Calculated properties

Q: What does r2SCAN+D3(BJ) give for TiSiC2 in R3m?
A: The unit-cell volume (hexagonal axes, Z = 6) is 277.6 Å³.

Task: estimate the r2SCAN+rVV10 result for orthorhombic KNp$_{2}$Se$_{6}$ in Immm.
Answer: unit-cell volume (18 atoms) 501.3 Å³

Task: estimate the DFT-r2SCAN result for orthorhombic Nb$_{4}$W$_{2}$Ta$_{3}$Mo in Amm2.
Answer: unit-cell volume (20 atoms) 345.4 Å³

Q: What does HSE12s give for cubic TiMo$_{2}$V in F-43m?
A: The unit-cell volume is 237.1 Å³ and the number of atoms in the cell is 16.

Task: estimate the DFT-HSE06 result for rhombohedral Au$_{3}$VS$_{3}$Te in R3m.
Answer: unit-cell volume (hexagonal axes, Z = 3) 631.5 Å³

Q: What does EAM (force field) give for TiCo4Al3 in I4/mmm?
A: The unit-cell volume (16 atoms) is 215.3 Å³.

Q: What does DFT-r2SCAN give for BaPb2F6 in Immm?
A: The unit-cell volume (18 atoms) is 325.8 Å³ and the volume per atom is 18.10 Å³.

Q: What does DFT-r2SCAN give for hexagonal Cs$_{2}$LiInF$_{6}$ in P6$_{3}$mc?
A: The unit-cell volume is 340.0 Å³ and the number of atoms in the cell is 20.

Task: estimate the r2SCAN+rVV10 result for hexagonal SrCdSn in P6$_{3}$mc.
Answer: unit-cell volume 171.9 Å³, number of atoms in the cell 6 and volume per atom 28.65 Å³

Q: What does vdW-DF-C09 give for hexagonal SrCd$_{6}$Zn$_{4}$ in P-6m2?
A: The unit-cell volume (Z = 1) is 214.4 Å³ and the volume per atom is 19.49 Å³.

Q: What does DFT-r2SCAN give for Ba6Ga2O in P21/c?
A: The unit-cell volume (18 atoms) is 696.1 Å³.

Q: What does SevenNet-0 (machine-learned potential) give for monoclinic ordered Cs$_{0.5}$Rb$_{0.5}$ScSe$_{2}$ in C2/m?
A: The unit-cell volume is 467.5 Å³ and the number of atoms in the cell is 16.

Task: estimate the DFT-PBEsol result for monoclinic Na$_{2}$H$_{2}$Cl$_{3}$F in Pm.
Answer: unit-cell volume 151.7 Å³ and number of atoms in the cell 8

Task: estimate the DFT-r2SCAN result for TiFe2Si in Fm-3m.
Answer: unit-cell volume (16 atoms) 181.6 Å³

Q: What does PET-MAD-S 1.6 (machine-learned potential) give for ZB GaAs?
A: The unit-cell volume (8 atoms) is 182.6 Å³ and the volume per atom is 22.83 Å³.

Q: What does DFT-PBEsol give for orthorhombic Ge$_{3}$HfSn$_{2}$S$_{9}$ in Cmmm?
A: The unit-cell volume is 744.1 Å³ and the number of formula units Z is 2.

Q: What does DFT-PBE give for tetragonal HoNi4In4Ga4 in I4/mmm, no. 139?
A: The unit-cell volume is 444.6 Å³ and the number of atoms in the cell is 26.

Task: estimate the EAM (force field) result for monoclinic NiPd$_{3}$Au$_{3}$Al in C2/c (remark: doubtful: it relaxed to a cell whose proportions differ from the given one's by over 8%).
Answer: unit-cell volume (Z = 4) 493.7 Å³

Q: What does DFT-PBE give for orthorhombic HfSiCSn in Pmm2?
A: The unit-cell volume (Z = 1) is 74.15 Å³ and the volume per atom is 18.54 Å³.

Task: estimate the DFT (LDA) result for rhombohedral GeBi$_{2}$Te$_{4}$ in R-3m.
Answer: unit-cell volume (hexagonal axes, 21 atoms) 650.4 Å³

Task: estimate the r2SCAN+U+rVV10 result for monoclinic Sr$_{3}$CuO$_{2}$(O$_{2}$)$_{2}$ in P2$_{1}$/c.
Answer: unit-cell volume 1151 Å³ and number of formula units Z 8

Task: estimate the DFT-PBEsol result for rhombohedral FrBe$_{2}$BO$_{3}$F$_{2}$ in R32.
Answer: unit-cell volume (hexagonal axes, 27 atoms) 377.0 Å³

Q: What does rVV10 give for trigonal ZrNb$_{3}$S$_{8}$ in P-3m1?
A: The unit-cell volume is 246.9 Å³, the number of atoms in the cell is 12 and the volume per atom is 20.57 Å³.

Task: estimate the DFT-HSE06 result for HfRh2Al in Fm-3m.
Answer: unit-cell volume 244.4 Å³ and number of atoms in the cell 16

Q: What does DFT-PBEsol give for rutile-type ZrO$_{2}$?
A: The unit-cell volume is 76.40 Å³ and the number of formula units Z is 2.

Task: estimate the DFT-r2SCAN result for hexagonal NaC$_{6}$ in P6/mmm.
Answer: unit-cell volume (7 atoms) 72.66 Å³

Task: estimate the DFT-PBEsol result for Ta4WRu in P4/mmm.
Answer: unit-cell volume (Z = 1) 99.07 Å³

Task: estimate the DFT-r2SCAN result for cubic AcAuSn in F-43m.
Answer: unit-cell volume (12 atoms) 368.4 Å³

Task: estimate the DFT-r2SCAN result for rhombohedral BaOsF$_{6}$ in R-3m.
Answer: unit-cell volume (hexagonal axes) 354.6 Å³ and number of formula units Z 3

Task: estimate the DFT-r2SCAN result for TlYTe2 in R3m.
Answer: unit-cell volume (hexagonal axes, Z = 3) 423.6 Å³ and volume per atom 35.30 Å³

Q: What does DFT-PBEsol give for tetragonal RbLiBr$_{2}$ in P4/nmm?
A: The unit-cell volume is 241.3 Å³, the number of formula units Z is 2 and the volume per atom is 30.17 Å³.

Q: What does DFT-r2SCAN give for monoclinic Ru$_{8}$Ge in C2/m?
A: The unit-cell volume (Z = 2) is 247.6 Å³.